First-principles data

Within r2SCAN+rVV10, trigonal nickel ditelluride (0001) grown on trigonal magnesium iodide (0001) (remark: this method failed a lab check: work of separation) is found to have a work of separation of 0.216 J/m².
Within r2SCAN+rVV10, body-centered cubic niobium (110) grown on orthorhombic disilicon dinitride oxide (110) (remark: this method failed a lab check: work of separation) is found to have a work of separation of 2.68 J/m².
P4/nmm ZrSiS(001) on Fm-3m CaS(100) was studied in r2SCAN+rVV10 (remark: this method failed a lab check: work of separation), where its work of separation equals 0.341 J/m².
Within r2SCAN+rVV10, cubic lead sulfide (100) grown on tetragonal digallium pentatelluride (121) is found to have a work of separation of 0.44 J/m², a shortest distance across of 2.33 Å and an interface dipole of -0.60 eV.
Within r2SCAN+rVV10, strontium fluoride (110) (fluorite type) covered by chromium (110) (remark: this method failed a lab check: a work of adhesion's change between two substrates) is found to have a work of separation of 0.65 J/m², a work of adhesion (at most twice the metal's surface energy) of 0.65 J/m² and a contact angle of 142 degrees.
cubic HfRu (111) grown on rhombohedral Ca₂AsI (0001) was studied in r2SCAN+rVV10 (remark: this method failed a lab check: work of separation), where its work of separation equals 1.02 J/m².
Within r2SCAN+rVV10, trigonal GST (0001) grown on hexagonal indium nitride (0001)A is found to have a work of separation of 1.00 J/m², a shortest distance across of 2.03 Å and an interface dipole of 0.14 eV.
Within r2SCAN+rVV10, monoclinic Pt₃Si (10-1) grown on orthorhombic zinc monoarsenide (010) (remark: this method failed a lab check: work of separation) is found to have a work of separation of 2.17 J/m².